Computed values

r2SCAN meta-GGA gives ScTi2N2 [Immm] a unit cell volume of 123.3 Å³ and a number of formula units Z of 2.
r2SCAN meta-GGA gives Ag2GeS3 [Cmc21] a unit cell volume of 536.6 Å³ and a number of atoms in the cell of 24.
SCAN+rVV10 gives beta-V2O5 [P21/m] a unit cell volume (Z = 2) of 154.4 Å³.
r2SCAN+rVV10 gives Hf4C3Cl2 [P-3m1] a unit cell volume (Z = 1) of 138.0 Å³.
r2SCAN+rVV10 gives Sn2Sb2O5 [P21/c] a unit cell volume (72 atoms) of 1095 Å³.
DFT (PBEsol) predicts that IrCo2 [Immm] (remark: doubtful) has a unit cell volume of 68.11 Å³ and a number of formula units Z of 2.
r2SCAN meta-GGA gives Ca5Ir19P12 [P-62m] a unit cell volume (36 atoms) of 544.3 Å³.
r2SCAN meta-GGA gives Sr2RhAg3Sn4 [P-4m2] a unit cell volume (10 atoms) of 247.3 Å³ and a volume per atom of 24.73 Å³.
SCAN+rVV10 gives NaCl-type MgTe a unit cell volume of 207.9 Å³ and a number of formula units Z of 4.
HISS gives Fe2Co4NiPtB4 [Amm2] a unit cell volume (24 atoms) of 229.5 Å³.
r2SCAN meta-GGA gives LiAgIn2 [F-43m] a unit cell volume of 324.6 Å³ and a number of formula units Z of 4.
r2SCAN meta-GGA predicts that Sr2HfPbO6 [Fm-3m] has a unit cell volume (Z = 4) of 581.5 Å³.
r2SCAN meta-GGA predicts that Ca2MgAg3 [P63/mmc] has a unit cell volume of 273.5 Å³ and a number of formula units Z of 2.
r2SCAN meta-GGA predicts that Th2NiSi3 [P-6m2] has a unit cell volume (Z = 1) of 119.0 Å³.
r2SCAN meta-GGA predicts that K2AcF5 [Cmcm] has a unit cell volume of 607.4 Å³ and a number of formula units Z of 4.
DFT-LDA gives HfPtSi [P6_3mc] a unit cell volume of 97.61 Å³ and a number of atoms in the cell of 6.
r2SCAN meta-GGA gives V2Ti3Si4 [P2_1/c] a unit cell volume (18 atoms) of 258.5 Å³ and a volume per atom of 14.36 Å³.
rev-vdW-DF2 predicts that N2Se3O [Cc] has a unit cell volume (24 atoms) of 465.8 Å³ and a volume per atom of 19.41 Å³.
r2SCAN+rVV10 gives Rb2NaZnBi2 [Ibam] a unit cell volume (24 atoms) of 857.3 Å³ and a volume per atom of 35.72 Å³.
DFT (PBEsol) predicts that RuNbN2 [P-3m1] has a unit cell volume of 82.58 Å³ and a number of formula units Z of 2.
r2SCAN+rVV10 predicts that Tl2CrCl4 [Cmce] has a unit cell volume of 760.5 Å³ and a number of formula units Z of 4.
rev-vdW-DF2 predicts that Hf3SSe3Te2 [P3m1] has a unit cell volume (Z = 1) of 237.5 Å³.
Stillinger-Weber (force field) gives Zn2SSe [Cm] a unit cell volume of 171.4 Å³, a number of formula units Z of 2 and a volume per atom of 21.43 Å³.
rVV10 gives WReS3Te [P21/m] a unit cell volume of 246.9 Å³, a number of atoms in the cell of 12 and a volume per atom of 20.57 Å³.